DFT results

SnPb5S2Se4 (C2/m); PBEsol (remark: doubtful: the cell and its end members may not have kept one structure); energy relative to the composition-weighted average of Pb$_3$SSe$_2$ and Sn$_3$SSe$_2$ in their Immm forms 4.419 meV atom⁻¹